DFT results

tetragonal Ca2MgIn9 [P4/mmm, No. 123] / DFT-r2SCAN / shear modulus 17.1 GPa / Young's modulus 45.3 GPa / Poisson ratio 0.32 / density 6.23 g/cm³ / hydrostatic bulk modulus 42.5 GPa / universal anisotropy index 0.19
PtSiSb [Pbca], electrons / HSE06 + SOC / Seebeck coefficient at 300 K (doping 1e+18 per cm³) -490 μV/K / Seebeck coefficient at 300 K (doping 1e+19 per cm³) -293 μV/K / Seebeck coefficient at 300 K (doping 1e+20 per cm³) -106 μV/K / Seebeck coefficient at 300 K (doping 1e+21 per cm³) -48 μV/K
I4/mcm TiSb2(101) on top of P3_121 BaZnO2(10-10) / r2SCAN+rVV10 with HSE06 band edges (remark: this method failed a lab check: a barrier's change between two metals on one substrate) / electron barrier 1.40 eV / hole barrier 2.58 eV
SrGd2O4 [Pnma] / DFT-r2SCAN / Curie Weiss temperature -20 K [expt.: Curie-Weiss temperature -6 K (orthorhombic)]
Pd3Pt12Cu [P4/mmm] / DFT-r2SCAN / volume 15.0 Å³ per atom
orthorhombic Pt3Hg5 [Cmmm, No. 65], fixed Pt3Ag5 cell / DFT (LDA) (remark: doubtful) / density of states within about 0.2 eV of the Fermi level 0.277 states/eV per atom
CePdGa [Pnma] / DFT-r2SCAN / mean Bader basin volume (Ce) 21.1 Å³ / mean Bader basin volume (Pd) 23.2 Å³ / mean Bader basin volume (Ga) 18.5 Å³
triclinic KPuSn2F8 [P-1, No. 2] / DFT-r2SCAN / energy above hull 73 meV/atom / cohesive energy 4.54 eV/atom / density 5.17 g/cm³ / formation energy with spin-orbit coupling -3.047 eV/atom
tetragonal Zr4FeRh [P4/mcc, No. 124] / DFT-r2SCAN / field gradient Vzz (Rh) -9.94 ×10²¹ V/m² / field gradient's asymmetry (Rh) 0.00
monoclinic Mg8Ir2In [C2/m, No. 12] / DFT-r2SCAN / states at the Fermi level 0.31 per eV per atom
hexagonal PrRhSn [P-62m, No. 189] / DFT-r2SCAN / resistivity times mean free path along worst axis 24.4 ×10⁻¹⁶ Ω m²
P4/mcc TaTe4(110)/Fm-3m NaCl(110) interface, lattice match 2 / r2SCAN+rVV10 (remark: this method failed a lab check: work of separation) / work of separation 0.189 J/m²
tetragonal Ir2ZrAl [P4/mmm, No. 123] / DFT-r2SCAN / field gradient Vzz (Zr) -4.55 ×10²¹ V/m² / field gradient's asymmetry (Zr) 0.00 / quadrupole coupling size (Zr) 19.4 MHz / highest NQR line (Zr) 5.81 MHz / field gradient Vzz (Al) -0.44 ×10²¹ V/m² / field gradient's asymmetry (Al) 0.00
monoclinic Nb3WMo6 [P2_1/m, No. 11] / DFT-r2SCAN / volume 16.3 Å³ per atom
Cd3MnTe4 [R3m], spins ferromagnetic / DFT-HSE06 / largest spin moment on one atom 4.528 μB
orthorhombic FeMg5Cd [Ama2, No. 40] / DFT-PBEsol (remark: not the ground state) / net moment 0.25 μB per atom
Ca2In6Ga [Cmmm] / DFT-r2SCAN / states at the Fermi level per eV per atom of its element (Ca 3d) 0.39 / states at the Fermi level per eV per atom of its element (In 5s) 0.10 / states at the Fermi level per eV per atom of its element (In 5p) 0.34 / states at the Fermi level per eV per atom of its element (Ga 4s) 0.063 / states at the Fermi level per eV per atom of its element (Ga 4p) 0.35
a-Ti0.13Te0.87O2 / r2SCAN+rVV10 (remark: a learned potential made the glass; this method failed its lab check; its conductivities tend to be low) / Allen-Feldman thermal conductivity (100 K) 0.316 W/(m K) / Allen-Feldman thermal conductivity (150 K) 0.413 W/(m K) / Allen-Feldman thermal conductivity (200 K) 0.482 W/(m K) / Allen-Feldman thermal conductivity (250 K) 0.532 W/(m K) / Allen-Feldman thermal conductivity (400 K) 0.614 W/(m K) / Allen-Feldman thermal conductivity (500 K) 0.639 W/(m K)
rhombohedral Sc2BiS [R-3m, No. 166] / DFT-r2SCAN / density 6.26 g/cm³ / energy above competing phases 94 meV/atom / cohesive energy 4.72 eV/atom / states at Fermi level 0.52 per eV per atom
D023 MnPd3 [I4/mmm, No. 139], for T = 600 K / DFT-r2SCAN / frequency below which heat is carried (50%) 75 cm-1 / frequency below which heat is carried (90%) 149 cm-1
monoclinic Tl2Pb2OsO6 [C2/m, No. 12] / DFT-r2SCAN / states at Fermi level with spin-orbit coupling 0.16 per eV per atom
cubic MgTiIrGa [F-43m, No. 216] / r2SCAN shifted to the HSE06 gap / refractive index at long wavelengths 4.24 / electronic permittivity 17.9 / refractive index at 589 nm 6.51 / onset of direct absorption at 1 per μm 1.80 eV / calculated onset above band gap 0.15 eV / onset of direct absorption at 10 per μm 2.04 eV
Au on top of InP(110) / r2SCAN with HSE06 band edges (remark: this method failed a lab check: a barrier's change between two contacts on one III–V crystal; this method failed a lab check: a barrier's change between two nitrides or other such compounds on Si or Ge) / electron barrier 0.506 eV / hole barrier 0.830 eV [expt.: Au on InP: Schottky barrier for electrons 0.53 eV ((100) face, 300 K, n-type, chemically etched surface, C-V), Schottky barrier for holes 0.76 eV (p-type)]
orthorhombic Co2TiO4 [Imma, No. 74] / DFT-HSE06 / electronic permittivity 4.89 / refractive index 2.21 / birefringence 0.145 / reflectance below the gap 0.142 / electronic polarisability 10.2 Å³ per formula unit
Sr2FeTaO6 [Fm-3m] / r2SCAN+U (remark: has imaginary modes; without LO-TO splitting) / top optical phonon 865 cm⁻¹
I4/mmm Mn3Ga(100)/P6/mmm YCo5(10-10) interface / r2SCAN+rVV10 / work of separation 3.55 J/m² / shortest distance across 2.33 Å / contact potential -0.53 eV
orthorhombic ZrPd [Cmcm, No. 63] / DFT-r2SCAN / highest mode slope 3.1 cm-1/GPa / highest mode Gruneisen parameter 2.40 / least Gruneisen parameter of modes from 50 cm-1 0.8 / bulk modulus 144 GPa
tetragonal Cs9AlO4 [I4/mcm, No. 140] / r2SCAN+rVV10 / cohesive energy 2.96 eV/atom / density 2.89 g/cm³
monoclinic C6H3KN2O4 [Cc, No. 9], holes / HSE06 + SOC (remark: The holes are so heavy that they may hop rather than move in bands, which the calculation assumes) / Seebeck coefficient at 600 K (doping 1e+18 per cm³) 784 μV/K / Seebeck coefficient at 600 K (doping 1e+19 per cm³) 585 μV/K / Seebeck coefficient at 600 K (doping 1e+20 per cm³) 387 μV/K / Seebeck coefficient at 600 K (doping 1e+21 per cm³) 185 μV/K
Cs2PbO2 [P-1], gap: G0W0 / G0W0 from r2SCAN / calculated least direct gap by G0W0, before the exciton 3.44 eV
monoclinic KLaP2S6 [P2_1/c, No. 14], for T = 300 K / DFT-r2SCAN / lattice thermal conductivity (a) 0.52 W/(m K) / lattice thermal conductivity (b) 1.4 W/(m K) / lattice thermal conductivity (c) 1.6 W/(m K)
tetragonal Fe2TiSi [P4/mmm, No. 123] / DFT-r2SCAN / nearest neighbours (Fe–Si) 2.45 Å / nearest neighbours (Fe–Ti) 2.45 Å